Calculated properties

Q: What does MACE-MPA-0+D3(BJ) (machine-learned potential) give for orthorhombic ordered Ge0.5Sn0.5O2 [Pmn2_1]?
A: The volume of the conventional unit cell (12 atoms) is 131.4 Å³ and the volume per atom is 10.95 Å³.

Task: estimate the PBEsol result for monoclinic Ga2Ge2Te7 [C2/m].
Answer: volume of the conventional unit cell (22 atoms) 794.8 Å³ and volume per atom 36.13 Å³

Task: estimate the PBEsol result for trigonal MgZn2S3 [P3m1].
Answer: volume of the conventional unit cell 121.7 Å³ and number of atoms in the cell 6

Task: estimate the r²SCAN result for monoclinic Rb2Hg(HF2)F4 [C2/m].
Answer: volume of the conventional unit cell 327.6 Å³ and number of formula units Z 2